DFT results

Crystal; Space group; Theory; Color coordinate L*; a*; b* coordinate in CIELAB colour space; CIE 1976 a,b chroma
tetragonal La2PdAu3Ge4; P-4m2; r2SCAN; 78; -1; 3; 3
La2Pd6Si3; P-62m; r2SCAN; 77; 0.00; -2; 2